OPrSbZn in P4/nmm by r²SCAN -> volume of the conventional unit cell (8 atoms) 169.4 Å³
LiSi2As3 in Imm2 by HISS+SOC -> unit-cell volume (12 atoms) 253.7 Å³
Pt₃Rh₂Zn₃ in Pmmm by r²SCAN -> cell volume V 113.7 Å³, number of formula units Z 1, volume per atom 14.21 Å³
Ta₃W₅ in Im-3m by LDA -> cell volume (16 atoms) 255.0 Å³, volume per atom 15.93 Å³
Cs2HfNiAs2 in P-4m2 by r²SCAN+rVV10 -> unit cell volume 215.1 Å³, number of atoms in the cell 6
Fe2AsP in Pmc21 by r²SCAN -> cell volume V (8 atoms) 101.2 Å³, volume per atom 12.65 Å³
B₂Pd₃ in R-3c by PBEsol -> volume of the unit cell (hexagonal axes) 349.7 Å³, number of formula units Z 6
CaNi₂Si in Pmmn by HSE06 -> unit-cell volume (Z = 2) 134.2 Å³, volume per atom 16.77 Å³
GaAlN2 in Pmc21 by PBEsol -> cell volume 87.29 Å³, number of formula units Z 2
CuNi₂Sn in Ama2 by PBE -> volume of the unit cell 219.1 Å³, number of atoms in the cell 16
NaCrO₂ (sodium chromium oxide) in C2/m by PBEsol -> unit cell volume 79.96 Å³, number of atoms in the cell 8, volume per atom 9.995 Å³
GeO₈SiZr₂ in Cmm2 by SevenNet-l3i5 (machine-learned potential) -> cell volume 264.2 Å³, number of formula units Z 2
coesite (silicon(IV) oxide) by r²SCAN0 -> unit cell volume 542.9 Å³, number of formula units Z 16, volume per atom 11.31 Å³
Hf4Ta4TeSe3 in I4mm by rVV10 -> unit cell volume (24 atoms) 520.0 Å³
CuPt-ordered GaInSb₂ by RPBE -> conventional cell volume (hexagonal axes) 413.5 Å³, number of atoms in the cell 12, volume per atom 34.46 Å³
Fe₁₃Ga₉ in C2/m by r²SCAN -> cell volume 573.3 Å³, number of atoms in the cell 44
Y6Zn5Ga in Cmmm by r²SCAN -> conventional cell volume 544.1 Å³, number of atoms in the cell 24
AsTbTe in Pnma by r²SCAN -> unit cell volume 307.9 Å³, number of atoms in the cell 12
Cu₂S₄TiZn in I-4 by r²SCANh -> cell volume (Z = 2) 302.2 Å³
Br₄Cs₂O₂Os in C2/m by SevenNet-l3i5+D3(BJ) (machine-learned potential) -> cell volume V (Z = 2) 564.1 Å³
Al₃Rh in P-6m2 by PBEsol -> unit-cell volume 60.58 Å³, number of atoms in the cell 4
MoNTa in P4/nmm by r²SCAN+rVV10 -> unit cell volume (Z = 2) 73.97 Å³, volume per atom 12.33 Å³
At₂BaCaH₂O₂ in Cm by HSE03 -> conventional cell volume 415.5 Å³, number of atoms in the cell 16
GeNi₂PdPtSi in P4mm by HSE06 -> unit cell volume (Z = 1) 77.59 Å³
V2PdLi in P4/mmm by r²SCAN -> unit-cell volume (4 atoms) 52.59 Å³
O₅₆P₁₆VW₇ in P-1 by r²SCAN+U -> cell volume V 1035 Å³, number of atoms in the cell 80
MgCd2Se2Te in Cmc21 by PET-OMat-S (machine-learned potential) -> cell volume V (Z = 4) 740.3 Å³
Nb5Si3 in I4/mcm by PBEsol -> unit cell volume (32 atoms) 506.6 Å³, volume per atom 15.83 Å³
LaOSn in P4/nmm by HISS -> conventional cell volume (6 atoms) 139.3 Å³, volume per atom 23.22 Å³
CoLi₂Mn₃O₈ in R-3m by PBE -> unit cell volume (hexagonal axes, Z = 3) 403.1 Å³, volume per atom 9.598 Å³
CaCo₄Mg in F-43m by PBEsol -> cell volume V 332.8 Å³, number of atoms in the cell 24
BiLi₃S₃ in R3c by r²SCAN -> volume of the unit cell (hexagonal axes, Z = 6) 839.5 Å³